{"formula": "Ca₂HfO₄", "sg": "Pbam, #55", "xc": "hybrid DFT (HSE06)", "calculated bandgap [eV]": 5.47}
{"formula": "3C-silicon carbide", "sg": "F-43m, #216", "case": "uniaxially strained by +2% along [110], zero transverse strain", "experiment": "unstrained SiC (3C, F-43m): band gap 2.3 eV (indirect)", "xc": "WC", "calculated bandgap [eV]": 1.15}